formula	space group	theory	remark	formation energy [eV/atom]
rhombohedral Zr$_3$Au$_2$Al$_7$	R$\bar{3}$m, rhombohedral	r²SCAN	-	-0.54
tetragonal Pt$_5$PdZn$_4$	P4/mmm, tetragonal	RPA@PBEsol	doubtful: it includes the strain energy of another functional's geometry	-0.50